{"formula": "AlBa₂O₆W", "sg": "Fm3̄m", "xc": "DFT-r2SCAN", "total magnetic moment per atom [μB/atom]": 0.1}
{"formula": "fcc Cu", "case": "at 6 GPa", "xc": "DFT-PBEsol", "density of electronic states g(E) within roughly 0.2 eV on either side of the Fermi level [states/eV per atom]": 0.290, "average band velocity magnitude at E_F [10⁵ m/s]": 11.06, "polycrystalline shear modulus in the Voigt-Reuss-Hill approximation [GPa]": 66.39, "isotropic Young's modulus in the Voigt–Reuss–Hill (VRH) scheme [GPa]": 178.8, "C11 [GPa]": 238.9, "C12 [GPa]": 172.5, "experiment": "Cu (Fm-3m) at ambient pressure: shear modulus = 45 GPa (approximate), Young's modulus = 120 GPa (hard drawn), C11 = 168.4 GPa (single crystal, 300 K, adiabatic); Cu (fcc, Fm-3m) at ambient pressure: C12 = 121 GPa (single crystal, 298 K)"}
{"formula": "In₂NbSn₃Th₃", "sg": "P6₃/mcm", "xc": "DFT-r2SCAN", "heat of formation [eV/atom]": -0.5}
{"formula": "cubic SrF2", "sg": "Fm-3m", "xc": "DFT-PBEsol", "remark": "without LO-TO splitting", "highest Γ-point phonon frequency [cm-1]": 284, "experiment": "highest zone-centre phonon = 383 cm⁻¹ (fluorite, 300 K)"}
{"formula": "Ba₂Bi₂Pt", "sg": "Immm", "case": "wavelength: 633, thickness: 10", "xc": "DFT-PBEsol", "mean absorption cross section per unit volume of a small sphere in water at wavelengths from 400 to 700 nm [μm² per μm³]": 14.9, "mean absorption cross section per unit volume of a small sphere in water at wavelengths from 700 to 1350 nm [μm² per μm³]": 3.9, "mean imaginary relative permittivity ε″ due to interband transitions in the 800–2500 nm range": 15.1}
{"formula": "9R-BaMnO₃", "xc": "DFT-r2SCAN", "heat of formation [eV/atom]": -2.6}
{"formula": "Fe₂InV", "sg": "Fm3̄m", "xc": "PET-OMAD-S (machine-learned potential)", "remark": "without LO-TO splitting", "highest Γ-point phonon frequency [cm-1]": 261}
{"formula": "Ag2CuClBr2", "sg": "P3m1", "xc": "DFT-PBE", "remark": "doubtful: the gap is so narrow that the bands may be crossed or inverted", "calculated band-gap energy [eV]": 0.0}